DFT results

Formula & Space group & Case & Functional & Remark & Result \\
\hline
Fe3Ni3B2 & P21 & (10-1) surface & r2SCAN & - & work function 4.7 eV \\
tetragonal ZrCd & P4/nmm, No. 129 & - & r2SCAN & - & states at the Fermi level 0.70 per eV per atom \\
tetragonal ScCo$_{2}$Zn$_{4}$ & I4/mmm, No. 139 & - & r2SCAN & - & resistivity times mean free path along worst axis 38.7 ×10⁻¹⁶ Ω m² \\
Hf/BAs(110) Schottky junction & - & - & r2SCAN & - & interface energy -1.19 J/m² \\
Li6PuO6 & R-3m & - & r2SCAN+U & - & mean Bader basin volume (Li) 3.1 Å³; mean Bader basin volume (Pu) 14.1 Å³; mean Bader basin volume (O) 18.2 Å³ \\
hexagonal W$_{3}$Se$_{4}$S$_{2}$ & P$\bar{6}$m2, No. 187 & sulfur on the selenium site, 2g site at (0, 0, 0.4), under growth conditions most favorable to the defect & r2SCAN+rVV10 with HSE06 band edges & The perfect crystal gains by a distortion that a defect or a carrier set off in another calculation, so it is probably unstable at 0 K, and these numbers are for the undistorted form & formation energy with Fermi level in mid gap -0.01 eV \\
orthorhombic Ta$_{3}$NbW$_{2}$Ag$_{2}$ & Pmm2, No. 25 & - & PBEsol & - & lowest optical phonon at the zone centre (negative if imaginary) 57.96 cm⁻¹; electron-phonon coupling constant λ 0.677; electrons' mean free path at 300 K 3.522 nm \\
cubic Ba$_{2}$ZrTiO$_{6}$ & Fm$\bar{3}$m, No. 225 & substitutional nitrogen impurity at the oxygen site & r2SCAN with HSE06 band edges & - & unpaired electrons (charge +3) 2; unpaired electrons (charge +2) 1; unpaired electrons (charge +1) 0.00; unpaired electrons (charge 0) 1; unpaired electrons (charge -1) 0.00 \\
Zn0.4375Cd0.5625Se/Zn0.375Cd0.4375Mg0.1875S0.625Se0.375 on InP(001) & - & - & HSE06 + SOC & - & electron barrier from the first layer into the second 0.256 eV; hole barrier from the first layer into the second 0.376 eV; calculated first layer's gap 1.68 eV; calculated second layer's gap 2.32 eV \\
orthorhombic Rh$_{4}$Pb$_{5}$ & Fmmm, No. 69 & - & r2SCAN & - & density 12.6 g/cm³ \\
hexagonal In$_{4}$Se$_{3}$S & P6$_{3}$mc, No. 186 & - & r2SCAN+rVV10 & - & mean on site force constant (In) 131 N/m; mean on site force constant (Se) 116 N/m; mean on site force constant (S) 110 N/m \\
monoclinic Cu$_{2}$MnSiS$_{3}$Se & Cm, No. 8 & - & revTPSS & - & largest spin moment on one atom 4.276 μB \\
rhombohedral InTi$_{2}$AlSb$_{4}$ & R3m, No. 160 & - & SevenNet-0 (machine-learned potential) & - & formation energy -0.1 eV/atom \\
hexagonal ScMgGe & P$\bar{6}$2m, No. 189 & - & r2SCAN & - & volume 20 Å³/atom \\
Nb2Mn3Co & P63/mmc & - & r2SCAN + SOC & - & orbital moments (spins along c, Nb) -0.005 μB; orbital moments (spins along c, Co) 0.069 μB; orbital moments (spins along [120], Nb) -0.005 μB; orbital moments (spins along [120], Co) 0.056 μB \\
rhombohedral Sc$_{8}$As$_{3}$PS$_{4}$ & R$\bar{3}$m, No. 166 & - & r2SCAN & - & states at the Fermi level per eV per atom of its element (Sc 3d) 0.62; states at the Fermi level per eV per atom of its element (As 4s) 0.003; states at the Fermi level per eV per atom of its element (As 4p) 0.074; states at the Fermi level per eV per atom of its element (P 3p) 0.055; states at the Fermi level per eV per atom of its element (S 3p) 0.057 \\
AuSn$_{4}$(001)/Ca$_{2}$SnO$_{4}$(010) interface & - & - & r2SCAN+rVV10 & this method failed a lab check: work of separation & work of separation 1.04 J/m² \\
tetragonal Ni$_{7}$GaSi$_{2}$ & I4/mmm, No. 139 & - & r2SCAN & - & colour CIELAB (L*) 82; colour CIELAB (a*) 0.00; colour CIELAB (b*) 9; colour CIELAB (C*) 9 \\
tetragonal AgBSe$_{2}$ & I$\bar{4}$2d, No. 122 & selenium on the boron site & r2SCAN with HSE06 band edges & further charges may be stable & zero phonon line (hole capture at charge -2) 1.64 eV; relaxation energy (hole capture at charge -2) 0.40 eV; mean phonon energy (hole capture at charge -2) 15 meV; lower bound on the Huang Rhys factor (hole capture at charge -2) 26.2; classical barrier to nonradiative capture (hole capture at charge -2) 0.97 eV; emission peak if radiative (hole capture at charge -2) 1.24 eV \\
rhombohedral KNa$_{2}$BiBr$_{6}$ & R3, No. 146 & neutral native potassium interstitial, calculated in a cell of 30 atoms & LDA & - & calculated widest gap near the Fermi level 2.187 eV; calculated gap between filled and empty levels 0.383 eV \\
K2GaH5 & P4/mmm & - & vdW-DF3-opt1 & - & volume 15 Å³/atom \\
trigonal GaGeSb & P$\bar{3}$m1, No. 164 & electrons in the conduction band & r2SCAN + SOC & The undoped crystal's own electrons and holes change the coefficient by 10 μV/K or more up to 10²⁰ per cm³ at 300 K, up to 10²⁰ at 600 K and up to 10²⁰ at 900 K, and the second set's often at heavier doping and lower temperature too. Those values, of which some even have their sign reversed, hang on the overlap, and on giving electrons and holes the same relaxation time. r2SCAN can close a real gap & Seebeck coefficient at 300 K (doping 1e+18 per cm³) 1 μV/K; Seebeck coefficient at 300 K (doping 1e+20 per cm³) -22 μV/K; Seebeck coefficient at 300 K (doping 1e+21 per cm³) -20 μV/K \\
trigonal NaCaCeBr$_{6}$ & P$\bar{3}$1c, No. 163 & - & HSE06 & - & sizes of the largest moments within atomic spheres (Ce) 0.99 μB \\
triclinic C$_{7}$H$_{6}$ClNO$_{2}$ & P$\bar{1}$, No. 2 & - & HSE06 & - & calculated band gap 4.6 eV \\